ZnBaOS [Cmcm], 300 K
functional: r2SCAN
κ_L: 3.3 W m-1 K-1
isotopically pure lattice thermal conductivity: 3.3 W m-1 K-1
phonon thermal conductivity for a grain size of 100 nm: 2.3 W m-1 K-1
phononic thermal diffusivity: 1.7 mm²/s
volumetric heat capacity at constant volume: 1.92 MJ/(m³ K)
heat-capacity-weighted anharmonic phonon linewidth as a percentage of frequency: 3.2

Sn2Au4MgLa [R-3m]
functional: r2SCAN
R(450 nm): 56 %
R(550 nm): 60 %
R(633 nm): 63 %
R(650 nm): 63 %